Within r2SCAN+D3, TiAu2 [No. 139] is found to have a cell volume V of 99.42 Å³ and a number of atoms in the cell of 6.

Within r2SCAN, Ni5Rh6Pt [Cmmm] is found to have a unit cell volume of 307.9 Å³ and a number of atoms in the cell of 24.